First-principles data

Formula  Symmetry  Method  Result
wurtzite ZnSe  -  a learned potential, on slabs that it relaxed and DFT didn't  mean surface energy of the equilibrium shape, from slabs that a learned potential relaxed and DFT didn't 0.59 J/m²; share of the equilibrium shape on its main form of face, from slabs that a learned potential relaxed and DFT didn't 29 %; flatness of the equilibrium shape, from slabs that a learned potential relaxed and DFT didn't 1; elongation of the equilibrium shape, from slabs that a learned potential relaxed and DFT didn't 1.63; sphericity of the equilibrium shape, from slabs that a learned potential relaxed and DFT didn't 0.92
Sr2AuZn  Amm2, #38  DFT (r2SCAN)  volume 30.3 Å³ per atom